Calculated properties

| crystal | space group | case | functional | result |
|---|---|---|---|---|
| MgZnTe2 | P3m1 | electrons | HSE06 + spin-orbit coupling | Seebeck coefficient S at T = 600 K and doping concentration 1e+18 cm⁻³ -344 μV K⁻¹; Seebeck coefficient S at T = 600 K and doping concentration 1e+19 cm⁻³ -162 μV K⁻¹; Seebeck coefficient S at T = 600 K and doping concentration 1e+20 cm⁻³ -56 μV K⁻¹ |
| cubic Ge1 S4 Se4 V4 | No. 216 | - | r2SCAN | calculated bandgap energy 0.29 eV |